First-principles data

We ran DFT-r2SCAN on Au1 La2 Si1 (space group #11) and found that its hull distance is 58 meV atom⁻¹, its E_coh is 4.78 eV/atom, its total density of states (TDOS) at E_F is 1.09 per eV per atom, its unrenormalised electronic heat capacity coefficient is 10.24 mJ/(mol K²), its theoretical density is 7.64 g/cm³ and its spin-orbit-corrected formation energy per atom is -0.815 eV/atom.
We ran PBEsol+DMFT on C3 Nb1 Ta1 Ti1 (space group #164) and found that its electronic specific heat coefficient is 4.764 mJ/(mol K²).
We ran DFT-r2SCAN on HfVGa (space group P4/nmm) and found that its hull distance is 15 meV atom⁻¹, its E_coh is 5.05 eV/atom, its total density of states (TDOS) at E_F is 0.77 per eV per atom, its unrenormalised electronic heat capacity coefficient is 5.40 mJ/(mol K²), its theoretical density is 9.82 g/cm³ and its spin-orbit-corrected formation energy per atom is -0.426 eV/atom.
We ran r2SCAN, harmonic on Y3ZnN (space group Pnma) and found that its r2SCAN vibrational entropy at 298 K is 161.5 J/(mol K), its frequency of the top phonon branch at Γ at the r2SCAN level, ignoring LO-TO splitting is 448 cm-1, its wavenumber of the largest imaginary mode at the r²SCAN level (written as negative, 0 if absent) is 0 cm-1, its lowest zone-center optical phonon frequency from r2SCAN (imaginary modes shown as negative) is 21 cm-1, its phonon DOS centroid (r2SCAN) is 191 cm-1 and its zero-point energy E_ZP from r2SCAN phonons is 35.5 meV atom⁻¹.
We ran PBEsol+DMFT on Al3 Co5 (space group #229) and found that its electronic specific heat coefficient is 191.92 mJ/(mol K²).
When SrO (space group P63/mmc) (started as P63/mmc) is calculated with DFT-r2SCAN, the S_298.15 is 53.38 J/(mol K). Experiment gives SrO (cubic, Fm-3m) a standard entropy of 55.5 J/(mol K) (298 K).
When La2 Sc1 Si1 (space group #139) is calculated with PET-OMat, by thermodynamic integration, the m.p. (universal ML force field) is 1003 K, the ΔH_fus (uMLIP) is 42.4 kJ/mol and the volume change on fusion calculated with a universal interatomic potential is 0.7 %.
When F4 La2 S2 Sr1 (space group #139) is calculated with DFT-r2SCAN, the heat capacity at constant volume (50 K) is 45.0 J/(mol K), the heat capacity at constant volume (100 K) is 119.7 J/(mol K), the heat capacity at constant volume (200 K) is 185.4 J/(mol K), the heat capacity at constant volume (298 K) is 205.2 J/(mol K), the heat capacity at constant volume (600 K) is 219.6 J/(mol K) and the heat capacity at constant volume (1000 K) is 222.3 J/(mol K).
When Au2 In2 Y1 (space group #59) is calculated with DFT-r2SCAN, the hull distance is 34 meV atom⁻¹, the E_coh is 3.78 eV/atom, the total density of states (TDOS) at E_F is 0.24 per eV per atom, the unrenormalised electronic heat capacity coefficient is 2.85 mJ/(mol K²), the theoretical density is 10.16 g/cm³ and the spin-orbit-corrected formation energy per atom is -0.647 eV/atom.
When Li1 O2 Tb1 (space group #62) is calculated with DFT-r2SCAN, the S_vib(50 K) is 5.6 J/(mol K), the S_vib(100 K) is 19.2 J/(mol K), the S_vib(200 K) is 51.6 J/(mol K), the S_vib(298 K) is 80.0 J/(mol K), the S_vib(600 K) is 141.2 J/(mol K) and the S_vib(1000 K) is 190.0 J/(mol K).
We ran r2SCAN+rVV10 on ordered Ca4Sb0.5As2.5 (space group #82) and found that its hull distance is 50 meV atom⁻¹, its E_coh is 3.86 eV/atom, its total density of states (TDOS) at E_F is 0.68 per eV per atom, its unrenormalised electronic heat capacity coefficient is 11.13 mJ/(mol K²), its theoretical density is 3.75 g/cm³ and its spin-orbit-corrected formation energy per atom is -1.308 eV/atom.
When Al1 Ni5 Si1 (space group #123) is calculated with DFT-r2SCAN, the hull distance is 68 meV atom⁻¹, the E_coh is 4.91 eV/atom, the total density of states (TDOS) at E_F is 0.65 per eV per atom, the unrenormalised electronic heat capacity coefficient is 10.78 mJ/(mol K²) and the theoretical density is 7.22 g/cm³.
We ran PET-OMAD-S (machine-learned potential) on Mg2SiGeO6 (space group R3) and found that its average linear CTE at room temperature is 7.124 10⁻⁶/K, its α_⊥c(300 K) is 6.977 10⁻⁶/K, its linear thermal expansivity along c at room temperature is 7.419 10⁻⁶/K, its Grüneisen parameter at room temperature is 1.274, its C_p at room temperature is 172.0 J/(mol K) and its S_298.15 is 127.6 J/(mol K).
When Hg1 O6 Pd2 Pt1 (space group #65) is calculated with DFT-r2SCAN, the hull distance is 35 meV atom⁻¹, the E_coh is 3.70 eV/atom, the total density of states (TDOS) at E_F is 0.15 per eV per atom, the unrenormalised electronic heat capacity coefficient is 3.6 mJ/(mol K²), the theoretical density is 9.95 g/cm³ and the spin-orbit-corrected formation energy per atom is -0.561 eV/atom.
We ran PBEsol+DMFT on a (110)-oriented Nb1 Ru2 Zr1 surface (space group #225) (6.7 Å thick film) and found that its electronic specific heat coefficient is 7.316 mJ/(mol K²).
We ran PBEsol+DMFT on ordered NiTe0.5Se1.5 (space group #12) and found that its electronic specific heat coefficient is 3.981 mJ/(mol K²).